Calculated properties

Hf2As [Pnma] was studied in r2SCAN, where its bare plasma frequency ω_pl equals 3.19 eV, its Fermi-surface rms average of v_F equals 3.88 ×10⁵ m/s, its product of resistivity and mean free path equals 19.2 ×10⁻¹⁶ Ω m², its lowest Drude plasma frequency equals 2.21 eV, its plasma frequency along the direction where it is highest equals 4.21 eV and its ρλ along the most favorable axis equals 11.0 ×10⁻¹⁶ Ω m².

Within r2SCAN, SrGa4Sn4 [P42/nmc] is found to have a bare plasma frequency ω_pl of 3.86 eV, a Fermi-surface rms average of v_F of 6.34 ×10⁵ m/s, a product of resistivity and mean free path of 23.2 ×10⁻¹⁶ Ω m², a lowest Drude plasma frequency of 3.79 eV, a plasma frequency along the direction where it is highest of 4.01 eV and a ρλ along the most favorable axis of 22.2 ×10⁻¹⁶ Ω m².